Calculations on FrAcHf2O6 [Pmn21] with r2SCAN yield a volume of the unit cell of 297.2 Å³ and a number of formula units Z of 2.